First-principles data

PBE0+SOC run on CuAgAu2Ga4O8 in C2/m finished: energy of mixing from AgAu3Ga4O8 and Cu3AgGa4O8 in the R-3m structure = 0.332 meV/atom